DFT results

rutile titanium dioxide | r2SCAN meta-GGA | ρ_calc: 4.25 g/cm^3 | E_compound − E_competing phases: 14 meV per atom | cohesive energy (E_coh): 6.76 eV/atom; vs observed: density = 4.24 g/cm³ (rutile, specific gravity), cohesive energy = 6.63 eV per atom (rutile)
TiGe3 [Cmcm] | r2SCAN meta-GGA | ρ_calc: 6.58 g/cm^3 | E_compound − E_competing phases: 150 meV per atom | cohesive energy (E_coh): 4.26 eV/atom | Fermi-level density of states: 0.30 per eV per atom
NaAlO2 (sodium aluminate) [I-42d] | r2SCAN meta-GGA | ρ_calc: 2.81 g/cm^3 | cohesive energy (E_coh): 5.39 eV/atom; vs observed: NaAlO2 (β, Pna21): density = 2.693 g/cm³
RuU2C2 [I4/mmm] | r2SCAN meta-GGA | ρ_calc: 13.41 g/cm^3 | cohesive energy (E_coh): 6.82 eV/atom | Fermi-level density of states: 0.519 per eV per atom
NiRhH2 [R-3m] | GGA-PBEsol | ρ_calc: 9.55 g/cm^3 | Fermi-level density of states: 0.61 per eV per atom
Ti4Ta5C8O2 [P-3m1] | r2SCAN+rVV10 | ρ_calc: 9.64 g/cm^3 | cohesive energy (E_coh): 7.97 eV/atom | Fermi-level density of states: 0.284 per eV per atom
2H-MoS2 [P63/mmc] | r2SCAN+rVV10 | ρ_calc: 4.90 g/cm^3 | cohesive energy (E_coh): 5.04 eV/atom; vs observed: density = 5.06 g/cm³ (hexagonal, molybdenite, 288 K), cohesive energy = 1488.1 kJ/mol, or 5.1411 eV per atom (molybdenite-2H, 298 K, enthalpy of atomisation from thermochemical data)
Ir7Al [Fm-3m] | GGA-PBEsol | ρ_calc: 20.40 g/cm^3 | Fermi-level density of states: 0.71 per eV per atom
BaAgCuS2 [I-4m2] | r2SCAN meta-GGA | ρ_calc: 5.89 g/cm^3 | E_compound − E_competing phases: 92 meV per atom | cohesive energy (E_coh): 3.96 eV/atom
Ru5Nb2TaTi2 [R-3m] | GGA-PBE | ρ_calc: 10.39 g/cm^3 | E_compound − E_competing phases: 8 meV per atom | cohesive energy (E_coh): 7.08 eV/atom | Fermi-level density of states: 1.32 per eV per atom
ZrTi4Te4 [I4/m] | DFT-LDA | ρ_calc: 7.06 g/cm^3 | Fermi-level density of states: 0.69 per eV per atom
FeCoSrO4 [Cc] | r2SCAN meta-GGA | ρ_calc: 4.37 g/cm^3 | E_compound − E_competing phases: 76 meV per atom | cohesive energy (E_coh): 5.17 eV/atom
NbLu2LiO6 [P21/c] | r2SCAN meta-GGA | ρ_calc: 7.84 g/cm^3 | E_compound − E_competing phases: 51 meV per atom | cohesive energy (E_coh): 6.68 eV/atom
Be2Zr2I [P-6m2] | GGA-PBE | ρ_calc: 6.02 g/cm^3 | E_compound − E_competing phases: 46 meV per atom | cohesive energy (E_coh): 4.57 eV/atom | Fermi-level density of states: 0.86 per eV per atom
orthorhombic copper monotelluride | r2SCAN meta-GGA | ρ_calc: 6.57 g/cm^3 | cohesive energy (E_coh): 3.16 eV/atom | Fermi-level density of states: 0.35 per eV per atom; vs observed: density = 7.1 g/cm³ (vulcanite, calculated from unit cell, X-ray), cohesive energy = 3 eV per atom (heats of formation)
TaFeSr2O6 [P21/c] | r2SCAN+U | ρ_calc: 6.73 g/cm^3 | E_compound − E_competing phases: -48 meV per atom
PdRuHfSi2 [I-4m2] | GGA-PBEsol | ρ_calc: 9.724 g/cm^3 | mean nearest-neighbour (NN) spacing: 2.454 angstrom | a-axis lattice constant: 3.901 angstrom | c: 9.925 angstrom | mean bond length between the Pd site and its 4 nearest neighbours: 2.368 angstrom
SnNi3Mg2 [P63/mmc] | r2SCAN meta-GGA | ρ_calc: 6.40 g/cm^3 | cohesive energy (E_coh): 3.66 eV/atom | Fermi-level density of states: 0.44 per eV per atom
B4P3N [P-43m] | GGA-PBEsol | ρ_calc: 3.109 g/cm^3 | mean nearest-neighbour (NN) spacing: 1.781 angstrom | a-axis lattice constant: 4.313 angstrom | P–neighbour distance averaged over the 4 closest atoms: 1.934 angstrom | N–neighbour distance averaged over the 4 closest atoms: 1.690 angstrom
TlZnP [P63/mmc] | r2SCAN+rVV10 | ρ_calc: 7.23 g/cm^3 | E_compound − E_competing phases: 64 meV per atom | cohesive energy (E_coh): 2.65 eV/atom | Fermi-level density of states: 0.09 per eV per atom
Ru2Mg2Li4O9 [C2/m] | r2SCAN meta-GGA | ρ_calc: 4.36 g/cm^3 | cohesive energy (E_coh): 4.77 eV/atom
Sc2BAlN4 [R3m] | GGA-PBEsol | ρ_calc: 4.239 g/cm^3 | mean nearest-neighbour (NN) spacing: 2.051 angstrom | a-axis lattice constant: 2.951 angstrom | c: 28.63 angstrom | mean bond length between the B site and its 6 nearest neighbours: 1.959 angstrom
Pt2Ba [P6/mmm] | r2SCAN+rVV10 | ρ_calc: 11.49 g/cm^3 | cohesive energy (E_coh): 5.62 eV/atom | Fermi-level density of states: 0.103 per eV per atom
GaY [Pnma] | r2SCAN meta-GGA | ρ_calc: 5.53 g/cm^3 | E_compound − E_competing phases: 5 meV per atom | cohesive energy (E_coh): 4.24 eV/atom | Fermi-level density of states: 0.54 per eV per atom